Q: What does r2SCAN+rVV10 give for C34H28CoN4O10 [P-1]?
A: The principal EFG component Vzz at the Co site is -13.5 ×10²¹ V/m², the EFG asymmetry (Co) is 0.89, the modulus of the cobalt nuclear quadrupole coupling e²Qq/h is 137 MHz and the maximum cobalt nuclear quadrupole resonance (NQR) frequency is 26.8 MHz.

Task: estimate the DFT (PBEsol) result for Cu2ZnGeTeSe3 [Cm].
Answer: calculated VBM–CBM gap 0.00 eV

Task: estimate the r2SCAN meta-GGA result for TiPd3Be2 [P4/mmm].
Answer: principal EFG component Vzz at the Ti site -0.57 ×10²¹ V/m², EFG asymmetry (Ti) 0.00, modulus of the titanium nuclear quadrupole coupling e²Qq/h 3.42 MHz, maximum titanium nuclear quadrupole resonance (NQR) frequency 0.734 MHz and principal EFG component Vzz at the Be site -0.01 ×10²¹ V/m²

Task: estimate the rVV10 result for a sheet of CaSb2F12 [C2] (1 layer).
Answer: cleavage energy Ecl 0.21 J/m^2

Task: estimate the r2SCAN meta-GGA result for VSbO4 (vanadium antimonate) [Pnna].
Answer: slope of Eg versus pressure -35.6 meV/GPa, calculated change in band gap per unit volumetric strain 2.81 eV, calculated change in the smallest direct energy gap per unit volumetric strain 3.98 eV and bulk modulus under hydrostatic loading 78.9 GPa

Task: estimate the PBEsol+U result for Nd2InAl [P4/mmm].
Answer: N(E) within ~0.4 eV of EF 0.892 states/eV per atom, spin polarization around the Fermi energy 23.05 % and maximum spin magnetic moment on a single atom 3.859 μB

Task: estimate the r2SCAN meta-GGA result for Sr6FeIr2O12 [C2/m].
Answer: local magnetic moment on Fe 3.80 μB and local magnetic moment on Ir 0.73 μB

Task: estimate the r2SCAN meta-GGA result for Sr2Ag3Ge [Pmm2].
Answer: elastic constant C44 18.0 GPa, elastic constant C55 21.7 GPa and elastic constant C66 19.4 GPa

Q: What does r2SCAN+U give for K2UBr4Cl2 [C2/m]?
A: The distance to the convex hull is 16 meV/atom and the mass density is 3.72 g/cm3.

Q: What does r2SCAN with hybrid band edges give for amorphous Hf0.7Zr0.3O1.45N0.36/GaN (remark: a learned potential made the glass; this method failed a lab check: barrier for electrons)?
A: The conduction band offset (Hf0.7Zr0.3O1.45N0.36 relative to GaN) is 1.01 eV.

Q: What does HSE06 hybrid DFT give for C on Si's site in amorphous Si2N2O (remark: this method failed its lab check in oxides; a learned potential made the glass)?
A: The σ of ε(0/-1) − E_VBM over sites is 0.66 eV, the σ of ε(-1/-2) − E_VBM over sites is 0.63 eV and the σ of ε(0/-2) − E_VBM over sites is 0.43 eV.

Task: estimate the r2SCAN meta-GGA result for LaCuAlSi2 [I-4m2].
Answer: shear elastic modulus 45.8 GPa, Young's modulus 119 GPa, Poisson's ratio ν 0.30, mass density 5.23 g/cm3, bulk modulus under hydrostatic loading 96.8 GPa and universal anisotropy 0.28

Task: estimate the r2SCAN+U result for Ti4O7 (tetratitanium heptoxide) [P1].
Answer: elastic constant C44 87.7 GPa, elastic constant C55 94.7 GPa, elastic constant C66 76.6 GPa, elastic constant C14 -6.2 GPa, elastic constant C15 -15.4 GPa and elastic constant C16 -12.0 GPa

Q: What does r2SCAN meta-GGA give for Ti3CrRh2 [P4/mmm]?
A: The 3d-projected local density of states at the Fermi level per eV per titanium atom is 0.62, the 3d-projected local density of states at the Fermi level per eV per chromium atom is 0.66 and the 4d-projected local density of states at the Fermi level per eV per rhodium atom is 0.46.

Task: estimate the HSE06+BSE result for LuGaCl6 [C2] (remark: doubtful).
Answer: ground-state direct-exciton binding energy 1.554 eV, photon energy of the first optically allowed exciton resonance 3.894 eV, photon energy at which the absorption coefficient reaches 10 μm⁻¹ 3.784 eV, reflectance at 589 nm 9.781 % and refractive index at a wavelength of 589 nm 1.910

Q: What does r2SCAN meta-GGA give for Bi2TiO5 [Cmc21] (remark: signs depend on the cell's orientation)?
A: The electronic EO coefficient r42^el is 0.51 pm/V, the electronic EO coefficient r23^el is 0.51 pm/V, the electronic EO coefficient r13^el is 0.39 pm/V, the electronic EO coefficient r51^el is 0.39 pm/V and the electronic EO coefficient r33^el is -0.49 pm/V.

Q: What does DFT (PBEsol) give for Ca2AgZn [P4/mmm] (remark: doubtful)?
A: The Fermi-surface average of vF is 4.997 10⁵ m/s.

Q: What does r2SCAN meta-GGA give for LaScSe2 [R-3m]?
A: The mean La Bader volume is 23.8 Å^3, the mean Sc Bader volume is 11.7 Å^3 and the mean Se Bader volume is 30.5 Å^3.

Task: estimate the HSE06 hybrid DFT result for ZnSbF5 [P21/c].
Answer: calculated VBM–CBM gap 5.23 eV

Q: What does r2SCAN meta-GGA give for MgPt2Ga [I4/mmm] (remark: metallic, and in good metals electrons carry most of the heat)?
A: The carrier thermal conductivity at 300 K according to the Wiedemann–Franz law is 130 W/m-K, the Pugh's ductility index (B/G) is 2.60, the speed of longitudinal sound waves is 4.38 km/s, the sound velocity vT (shear mode) is 2.21 km/s, the vm is 2.48 km/s, the Debye temp. is 300 K and the amorphous limit of the lattice thermal conductivity is 0.81 W/m-K.

Q: What does r2SCAN, with independent particles give for WNiB2 [C2/m]?
A: The 193 nm k value of the film is 2.11, the optical constant n of the film at a wavelength of 193 nm is 2.05 and the thickness for OD 3 at 193 nm is 50 nm.

Task: estimate the r2SCAN+rVV10 result for Rb2GeSe3 [P-1].
Answer: distance to the convex hull 0.0 meV/atom, cohesive energy per atom 3.33 eV per atom and mass density 3.97 g/cm3

Q: What does r2SCAN meta-GGA give for CaYPd4In2 [P-6m2]?
A: The calculated VBM–CBM gap is 0.00 eV.

Q: What does r2SCAN+rVV10 give for KCeZnSe3 [Cmcm]?
A: The formation enthalpy is -1.60 eV per atom.